Computed values

r2SCAN+rVV10 predicts that Mn<sub>5</sub>Te<sub>8</sub> (manganese telluride) in #12 has a ΔH<sub>f</sub> of -0.4 eV per atom.